Cu2GaAlTe4 (space group I-42m) (at 600 K) was studied in r²SCAN+rVV10, where its 50% quantile of the κ_L-weighted phonon frequency distribution for a 100 nm grain size equals 46 cm-1 and its 90% quantile of the κ_L-weighted phonon frequency distribution for a 100 nm grain size equals 98 cm-1. MgRh4CuGa2 (space group P4/mmm) was studied in r2SCAN, where its L* equals 77, its a* equals 0.00, its CIE b* equals 0.00 and its CIELAB chroma equals 0.00. La4Mg3Rh2 (space group P2/m) was studied in r2SCAN, where its interband contribution to ε_2 at 3 eV equals 9.7 and its interband contribution to ε_2 at 5 eV equals 6.0. RhSbP (space group P21/c) was studied in HSE06 + SOC, where its intrinsic charge-carrier density (n_i, 600 K) equals 8.8e+16 cm⁻³ and its intrinsic charge-carrier density (n_i, 900 K) equals 2.2e+18 cm⁻³. Within r²SCAN+U+rVV10 shifted to the HSE06 gap, KCaNiCl6 (space group C2) is found to have a long-wavelength limit of the optical refractive index n_∞ of 1.90, an ε_∞ of 3.60, a refractive index at a wavelength of 589 nm of 1.64, a long-wavelength refractive-index anisotropy of 0.348, a 589 nm birefringence of 0.176 and an optical absorption edge at 1 μm⁻¹ (direct transitions only) of 1.60 eV. Cs2AgCl7 (space group I4/mmm) was studied in r²SCAN+D4 (remark: doubtful), where its relative permittivity ε_r (electronic contribution, averaged over directions) equals 5.026 and its long-wavelength refractive index n_∞ averaged over polarisation directions equals 2.242. Cu2HgPbS4 (space group I-42m) was studied in PET-MAD-S 1.6 (machine-learned potential), where its elastic stiffness constant C44 equals 28.74 GPa, its Voigt-Reuss-Hill Poisson ratio ν_VRH equals 0.356, its longitudinal sound velocity v_l (polycrystalline) equals 3.863 km s⁻¹, its shear sound speed (polycrystalline) equals 1.828 km s⁻¹ and its Θ_D (elastic) equals 217.9 K. Within r2SCAN, Ca2Pt4AlSn3 (space group P-4m2) is found to have an average Bader volume per Ca atom of 14.5 Å3, an average Bader volume per Pt atom of 28.4 Å3, an average Bader volume per Al atom of 8.8 Å3 and an average Bader volume per Sn atom of 20.6 Å3. Within HSE06, a neutral Zr vacancy (next to 3 C) in Zr3AlCN (space group P-3m1) (36-atom cell, from the pure elements) (remark: doubtful: it includes the strain energy of another functional's geometry) is found to have a defect formation enthalpy ΔH_f of 6.0 eV. Ag2AlAsSe4 (space group I-4) was studied in r²SCAN and r²SCAN+rVV10 (remark: has imaginary modes), where its ε_∞ equals 8.98, its index of refraction (n) equals 3.00, its birefringence equals 0.033, its below-gap reflectance equals 0.250, its electronic polarizability equals 35.9 Å³ per formula unit and its maximum polar-mode LO frequency ω_LO equals 352 cm-1. Within r2SCAN, ScRu2Si (space group Fm-3m) is found to have a nearest-neighbour bond length d(Ru–Si) of 2.63 Å and a nearest-neighbour bond length d(Sc–Ru) of 2.63 Å. Within HSE06, NpCl6 (space group R-3) is found to have a calculated band-gap energy of 2.7 eV. Within HSE06, TaOF3 (space group P42/mnm) is found to have a calculated smallest direct gap of 5.82 eV, a calculated band gap in the presence of spin-orbit coupling of 5.65 eV and a calculated SOC-corrected minimum direct gap of 5.80 eV. Al2NP (space group P-4m2) (-2.4% uniaxial strain along [100], other dimensions held) was studied in HSE06, where its calculated band-gap energy equals 0.0 eV. C8H18BBr2NO2 (space group P-1) was studied in r²SCAN+rVV10, where its V_zz at the B nucleus equals -1.55 ×10²¹ V/m², its electric field gradient asymmetry η at the boron nucleus equals 0.35, its size of the B NMR quadrupolar coupling C_Q equals 1.52 MHz, its highest pure quadrupole resonance frequency of boron equals 0.777 MHz, its V_zz at the N nucleus equals -2.95 ×10²¹ V/m² and its electric field gradient asymmetry η at the nitrogen nucleus equals 0.01. La2MgIr3Sb4 (space group P-4m2) was studied in r2SCAN, where its reflectance at 450 nm equals 42 %, its reflectance at 550 nm equals 40 %, its reflectance at 633 nm equals 42 % and its reflectance at 650 nm equals 42 %.